First-principles data

| crystal | symmetry | system | method | result |
|---|---|---|---|---|
| cubic diamond (C) | - | +1.12% shear strain between [001] and [110] | PET-OMAD-S (machine-learned potential) | E(ε) − E(0) 1.141 meV/atom; shear stress τ 5.855 GPa |
| Fr5CuO2Po | P4/mmm | +0.5% uniaxial strain along [110] | PBEsol | E(ε) − E(0) 0.049 meV/atom; σ_uniaxial (tensile > 0) 0.084 GPa |
| cubic Sc₄C₃ | I-43d, #220 | -2.4% biaxial strain in the (110) plane, other dimensions held | PBEsol | E(ε) − E(0) 15.36 meV/atom; average in-plane stress (σxx + σyy)/2 (tensile > 0) -8.220 GPa |
| trigonal MgCdZnO₃ | P3m1, #156 | +0.75% uniaxial strain along [1-100] | r2SCAN | E(ε) − E(0) 0.207 meV/atom; σ_uniaxial (tensile > 0) 0.703 GPa |
| cubic ordered Mg₀.₂₅Zn₀.₇₅S | P-43m, #215 | -4.5% biaxial strain in the (001) plane, other dimensions held | OFR2 | E(ε) − E(0) 45.83 meV/atom; average in-plane stress (σxx + σyy)/2 (tensile > 0) -8.758 GPa |
| orthorhombic SnTe | Pnma, #62 | +1% uniaxial strain along [010] | r2SCAN+rVV10 | E(ε) − E(0) 0.355 meV/atom; σ_uniaxial (tensile > 0) 0.355 GPa |
| CuIn3Sb2Te2 | P-4m2 | -3% uniaxial strain along [100] | PET-OMAD-S (machine-learned potential) | E(ε) − E(0) 4.719 meV/atom; σ_uniaxial (tensile > 0) -1.580 GPa |
| tetragonal CoNi₅ | P4/mmm, #123 | -1.6% uniaxial strain along [110] | MACE-MPA-0 (machine-learned potential) | E(ε) − E(0) 1.424 meV/atom; σ_uniaxial (tensile > 0) -2.550 GPa |